Calculated properties

| Compound | Symmetry | Theory | Remark | Result |
|---|---|---|---|---|
| ordered Ge<sub>5.5</sub>Si<sub>6.5</sub>AsS<sub>26</sub> | P1, no. 1 | r²SCANh | - | volume of the conventional unit cell (78 atoms) 1819 Å³ |
| C30H32N6NiO4P2S4 | P-1 | r²SCAN+rVV10 | - | volume of the conventional unit cell (79 atoms) 842.1 Å³ |
| Ti<sub>3</sub>Pt<sub>4</sub> | I4/mmm, no. 139 | GAM | - | volume of the conventional unit cell 225.3 Å³; number of atoms in the cell 14; volume per atom 16.09 Å³ |
| LiY<sub>4</sub>Al<sub>3</sub> | Im-3m, no. 229 | r2SCAN | - | volume of the conventional unit cell (Z = 2) 381.1 Å³; volume per atom 23.82 Å³ |
| CuPt-ordered InGaSb<sub>2</sub> | - | MACE-MPA-0 (machine-learned potential) | - | volume of the conventional unit cell (hexagonal axes) 395.6 Å³; number of formula units Z 3 |
| VSiW | I4mm, no. 107 | SevenNet-l3i5 (machine-learned potential) | - | volume of the conventional unit cell (Z = 2) 83.30 Å³ |
| Co<sub>3</sub>PdMn<sub>4</sub> | Im-3m, no. 229 | HSE06 | doubtful | volume of the conventional unit cell (Z = 2) 231.5 Å³ |
| SrCu2Se2 | P-3m1 | PBEsol | - | volume of the conventional unit cell (5 atoms) 101.4 Å³ |
| Ge<sub>3</sub>Si | Pmma, no. 51 | BLYP | - | volume of the conventional unit cell 195.8 Å³; number of formula units Z 2 |
| IrNi3GeSi3 | R3 | r2SCAN | - | volume of the conventional unit cell (hexagonal axes, Z = 3) 289.9 Å³ |
| MgPbSe<sub>2</sub> | P4/mmm, no. 123 | PBEsol | - | volume of the conventional unit cell 99.87 Å³; number of formula units Z 1 |
| InMo<sub>2</sub>O<sub>4</sub> | P-6m2, no. 187 | r2SCAN | - | volume of the conventional unit cell 218.1 Å³; number of atoms in the cell 14 |
| KSmHP<sub>3</sub>O<sub>10</sub> | P-1, no. 2 | r2SCAN | - | volume of the conventional unit cell 423.0 Å³; number of formula units Z 2; volume per atom 13.22 Å³ |
| CsScS<sub>2</sub> | P6<sub>3</sub>/mmc, no. 194 | PBEsol | - | volume of the conventional unit cell (Z = 2) 197.9 Å³ |
| HfTa<sub>2</sub>O<sub>7</sub> | Aem2, no. 39 | PBE | - | volume of the conventional unit cell 416.4 Å³; number of formula units Z 4 |
| Li3Y4Ir2I6 | Pm | r²SCAN+rVV10 | - | volume of the conventional unit cell 424.2 Å³; number of formula units Z 1; volume per atom 28.28 Å³ |
| ordered Bi<sub>2</sub>S<sub>1.5</sub>Te<sub>1.5</sub> | R3m, no. 160 | r²SCAN+rVV10 | - | volume of the conventional unit cell (hexagonal axes, 30 atoms) 907.5 Å³ |
| Rh<sub>4</sub>Zn<sub>3</sub>Ge | Im-3m, no. 229 | r2SCAN | - | volume of the conventional unit cell (Z = 2) 213.0 Å³ |
| NaTiCl<sub>2</sub>F<sub>2</sub> | C2/c, no. 15 | r²SCAN+U | - | volume of the conventional unit cell 473.0 Å³; number of formula units Z 4 |
| W<sub>2</sub>OsBe<sub>3</sub> | P6<sub>3</sub>/mmc, no. 194 | r2SCAN | - | volume of the conventional unit cell 140.2 Å³; number of formula units Z 2 |
| rock salt LaSe | Fm-3m, no. 225 | PET-MAD-S 1.6 (machine-learned potential) | - | volume of the conventional unit cell (Z = 4) 227.1 Å³ |
| LiScSTe | P3m1, no. 156 | LDA+SOC | - | volume of the conventional unit cell (Z = 1) 89.64 Å³ |
| In<sub>2</sub>Ga<sub>3</sub>BSb<sub>6</sub> | Pmm2, no. 25 | PET-OMat-S (machine-learned potential) | - | volume of the conventional unit cell (12 atoms) 356.9 Å³ |
| YGa2AlN4 | Pm | PET-MAD-S 1.6 (machine-learned potential) | - | volume of the conventional unit cell (8 atoms) 101.3 Å³ |